Calculated properties

| compound | symmetry | functional | result |
|---|---|---|---|
| SrCu2SiTe4 | I-42m | HSEsol | unit cell volume (Z = 2) 450.9 Å³ |
| Np3SmK4O12 | P-1 | r2SCAN+U | unit cell volume 317.2 Å³; number of atoms in the cell 20 |